First-principles data

Calculations on zinc-blende BeTe(100) contacted by trigonal TiSe₂(0001) with r2SCAN+rVV10 with HSE06 band edges (remark: this method failed a lab check: a barrier's change between two metals on one substrate) yield a barrier height Φ_Bn of 2.38 eV and a barrier height Φ_Bp of 0.00657 eV.
With r2SCAN+rVV10 with HSE06 band edges, we obtain for Fm-3m Cu(110) on Fd-3m La2Zr2O7(110) (remark: this method failed a lab check: a barrier's change between two metals on one substrate) a barrier height Φ_Bn of 1.83 eV and a barrier height Φ_Bp of 3.72 eV.
Calculations on Si(100) contacted by IrSi, with Ba segregation with r2SCAN with HSE06 band edges (remark: this method failed its lab check) yield a barrier height Φ_Bn of 0.44 eV and a barrier height Φ_Bp of 0.68 eV.
Calculations on monoclinic HfSe₃(001) contacted by orthorhombic Co₂Si(100), lattice match 2 with r2SCAN+rVV10 with HSE06 band edges (remark: this method failed a lab check: a barrier's change between two metals on one substrate) yield a barrier height Φ_Bn of 0.109 eV and a barrier height Φ_Bp of 0.717 eV.
With r2SCAN with HSE06 band edges, we obtain for InGaAs₂(001) contacted by Ti₅Ge₃ (remark: this method failed a lab check: a barrier's change between two contacts on one III–V crystal; this method failed a lab check: a barrier's change between two nitrides or other such compounds on Si or Ge) a barrier height Φ_Bn of 0.0688 eV and a barrier height Φ_Bp of 0.450 eV.
Calculations on Sb substituting for Si at the NiSi(001)/Si(001) interface (1.12×10¹⁴ atoms/cm²) with HSE06 (remark: a lone dopant may differ; an idealized interface; the same calculation in r2SCAN failed its lab check) yield an electron injection barrier at the contact of 0.68 eV and a Schottky barrier height for holes of 0.47 eV.
Calculations on ZnS(110) contacted by MoSi₂ with r2SCAN with HSE06 band edges (remark: this method failed a lab check: a barrier's change between two contacts on one III–V crystal; this method failed a lab check: a barrier's change between two nitrides or other such compounds on Si or Ge) yield a barrier height Φ_Bn of 1.53 eV and a barrier height Φ_Bp of 1.83 eV.
With r2SCAN+rVV10 with HSE06 band edges, we obtain for trigonal SrGeTeO₆(0001) contacted by hexagonal Hf₂S(0001) (remark: this method failed a lab check: a barrier's change between two metals on one substrate) a barrier height Φ_Bn of 2.64 eV and a barrier height Φ_Bp of 2.61 eV.
With r2SCAN with hybrid band edges, we obtain for amorphous Nb0.6Al0.4O2.1 on 4H-SiC (remark: a learned potential made the glass; this method failed a lab check: barrier for electrons) a conduction-band offset ΔE_c (insulator relative to the semiconductor) of -0.0540 eV.
With r2SCAN+rVV10 with HSE06 band edges, we obtain for Fm-3m Co2FeAl(100) on R-3m CuAlO2(01-12) (remark: this method failed a lab check: a barrier's change between two metals on one substrate) a barrier height Φ_Bn of 1.42 eV and a barrier height Φ_Bp of 2.08 eV.
Calculations on α-SrTa₂O₆(100) contacted by hexagonal V₂AlC(0001) with r2SCAN+rVV10 with HSE06 band edges (remark: this method failed a lab check: a barrier's change between two metals on one substrate) yield a barrier height Φ_Bn of 0.58 eV and a barrier height Φ_Bp of 4.22 eV.
With r2SCAN+rVV10 with HSE06 band edges, we obtain for orthorhombic GeSe(100) contacted by MAX-phase Ti₂AlN(0001) (remark: this method failed a lab check: a barrier's change between two metals on one substrate) a barrier height Φ_Bn of 0.80 eV and a barrier height Φ_Bp of 0.53 eV.